Calculated properties

Task: estimate the SevenNet-0 (machine-learned potential) result for NBT (NaBiTi2O6) [P4mm].
Answer: cell volume V (10 atoms) 134.9 Å³

Task: estimate the PBEsol result for Fe2CoNi [P4/mmm].
Answer: cell volume V (4 atoms) 43.91 Å³